First-principles data

compound	space group	functional	result
orthorhombic Ga5AlP6	C222	PBEsol	volume of the unit cell (Z = 2) 484.2 Å³
rhombohedral CSi3	R3m	PBEsol	volume of the unit cell (hexagonal axes) 173.1 Å³; number of atoms in the cell 12